First-principles data

At the r²SCAN+U level, Cs2MnV2O6Br2 (Cmm2) shows a mean Mn spin magnetic moment including the spin polarization it induces of 5 μB.
According to r²SCAN, Ir2LiK3O9 (P6_3/mmc) (remark: With all its spins parallel, the crystal lies 34 meV per spin above this order in r2SCAN, which is far more than in the model. So its spins don't follow the model, and none of these values can be relied on) has a mean Ir spin magnetic moment including the spin polarization it induces of 1.61 μB.
According to r²SCAN, InNbTi6 (Pm-3) has a mean Ti spin magnetic moment including the spin polarization it induces of 0.73 μB.
At the r²SCAN level, Nb3SrBa4O12 (Im-3m) shows a mean Nb spin magnetic moment including the spin polarization it induces of 0.31 μB.
According to r²SCAN+U, KBaMnO4 (Pnma) has a mean Mn spin magnetic moment including the spin polarization it induces of 2 μB.
According to r²SCAN, ordered ZrFeIrGa0.5Al0.5 (P-4m2) has a mean Fe spin magnetic moment including the spin polarization it induces of 2.32 μB.
At the r²SCAN level, FeZrAs (Pnma) shows a mean Fe spin magnetic moment including the spin polarization it induces of 2.39 μB.
At the r²SCAN level, LNO327-2222 (Cmcm) shows a mean Ni spin magnetic moment including the spin polarization it induces of 1.5 μB.
At the r²SCAN+U level, PtCoSr3O6 (C2/c) shows a mean Co spin magnetic moment including the spin polarization it induces of 3 μB.
At the r²SCAN level, Fe2PrSi2 (I4/mmm) shows a mean Fe spin magnetic moment including the spin polarization it induces of 2.55 μB.
At the r²SCAN level, AgFeGe2O6 (C2/c) shows a mean Fe spin magnetic moment including the spin polarization it induces of 4.94 μB.
According to r²SCAN+U, CrGaCdO4 (Imma) has a mean Cr spin magnetic moment including the spin polarization it induces of 3 μB.
According to r²SCAN, Rh6CrTi (P4/mmm) has a mean Cr spin magnetic moment including the spin polarization it induces of 1.9 μB.
At the r²SCAN+U level, V2MnTeO7 (P-1) shows a mean Mn spin magnetic moment including the spin polarization it induces of 5 μB.
According to r²SCAN+U, VZrO4 (P2/c) has a mean V spin magnetic moment including the spin polarization it induces of 1 μB.
At the r²SCAN level, Fe2La2Si2C (C2/m) (remark: The state that began with all its spins parallel has lost its moments, and lies 81 meV per spin above this order in r2SCAN, which is far less than parallel spins do in the model. So its spins don't follow the model, and none of these values can be relied on) shows a mean Fe spin magnetic moment including the spin polarization it induces of 1.55 μB.
According to r²SCAN, CrIn2F4 (I4/mmm) has a mean Cr spin magnetic moment including the spin polarization it induces of 3.84 μB.
According to r²SCAN+U, VBiO3F (P2_1/c) has a mean V spin magnetic moment including the spin polarization it induces of 1 μB.
According to r²SCAN+U+rVV10, MnCdNa2Br6 (R3) has a mean Mn spin magnetic moment including the spin polarization it induces of 5 μB.